DFT results

With r²SCAN, we obtain for Zn2Si5O12 in P2_12_12_1, no. 19 a unit cell volume of 1017 Å³ and a number of formula units Z of 4.
With r²SCANh, we obtain for Cu2ZnSiSe3S in Cm, no. 8 a unit cell volume (16 atoms) of 324.2 Å³.
With GGA-PBEsol, we obtain for MgRuGa in Cmcm, no. 63 a unit cell volume (Z = 4) of 186.1 Å³.
Calculations on Pb3Hg3Se2Te4 in P3m1, no. 156 with PET-MAD-S 1.6 (machine-learned potential) yield a unit cell volume of 466.9 Å³, a number of formula units Z of 1 and a volume per atom of 38.91 Å³.
With GGA-PBEsol, we obtain for tricalcium dibismuthide in P-3m1, no. 164 a unit cell volume of 168.9 Å³ and a number of atoms in the cell of 5.
With r²SCAN, we obtain for Li4Ir2GaSi in P-4m2, no. 115 a unit cell volume (Z = 1) of 100.8 Å³ and a volume per atom of 12.60 Å³.
Calculations on Cs2MgSn3Se8 in P2_12_12_1, no. 19 with vdW-DF2 yield a unit cell volume of 2090 Å³, a number of atoms in the cell of 56 and a volume per atom of 37.33 Å³.
With HSE, we obtain for Ca3In2Ga in Cmmm, no. 65 a unit cell volume of 329.1 Å³ and a number of atoms in the cell of 12.
Calculations on Mo2MnB4 in Immm with r²SCAN yield a unit cell volume (14 atoms) of 131.9 Å³ and a volume per atom of 9.420 Å³.
With GGA-PBEsol, we obtain for Ta4Mo3 in I4/mmm, no. 139 a unit cell volume (Z = 2) of 231.1 Å³ and a volume per atom of 16.51 Å³.
With rev-vdW-DF2, we obtain for Sc4SeTe5 in Cm, no. 8 a unit cell volume of 563.6 Å³ and a number of formula units Z of 2.
Calculations on Rh2B in Pnma, no. 62 with r²SCAN+D3(BJ) yield a unit cell volume (Z = 4) of 135.5 Å³.
With GGA-PBEsol, we obtain for MgCd2Se3 in Cc, no. 9 a unit cell volume of 658.4 Å³ and a number of atoms in the cell of 24.
Calculations on CuAgV2O6 in R3, no. 146 with DFT-LDA yield a unit cell volume (hexagonal axes, 30 atoms) of 308.8 Å³ and a volume per atom of 10.29 Å³.
Calculations on FeHf2ZrN5 in Cmc2_1, no. 36 with r²SCAN yield a unit cell volume of 877.0 Å³ and a number of atoms in the cell of 72.
Calculations on Li8HgCd3Cl16 in Pm, no. 6 with r²SCAN+rVV10 yield a unit cell volume (28 atoms) of 583.2 Å³.